crystal; symmetry; theory; result
VPd2; Immm; SevenNet-l3i5 (machine-learned potential); "unit-cell volume 87.24 Å³; number of formula units Z 2"
BaIr2B2; I4/mmm; DFT (PBE); "volume of the unit cell (10 atoms) 179.3 Å³; volume per atom 17.93 Å³"
Pd12AuIn3; P4/mmm; r2SCAN meta-GGA; "unit cell volume 254.8 Å³; number of atoms in the cell 16"
Zn2Si2Sb3As; C2; DFT-LDA; "unit cell volume 400.7 Å³; number of atoms in the cell 16"
Co3Ag; P-6m2; EAM (force field); "volume of the conventional unit cell (Z = 1) 51.14 Å³; volume per atom 12.78 Å³"
HfZr3SeTe7; Pm; r2SCAN+D3(BJ); "unit cell volume 363.2 Å³; number of formula units Z 1"
Zr2NbTaN4; Pmm2; PET-OMat-S (machine-learned potential); "unit cell volume (8 atoms) 91.64 Å³; volume per atom 11.45 Å³"
cubic GeTe; Fm-3m; r2SCANh; "unit-cell volume 212.1 Å³; number of atoms in the cell 8"
Mg6AuGa5; Cmmm; r2SCAN meta-GGA; unit cell volume (Z = 2) 440.6 Å³
β-quartz silicon(IV) oxide; -; r2SCAN meta-GGA; "cell volume 123.0 Å³; number of atoms in the cell 9"
Cs2KNiF6; Fm-3m; PBE+U; unit cell volume (40 atoms) 756.4 Å³
ReNiSb; F-43m; RPBE; unit cell volume (Z = 4) 209.8 Å³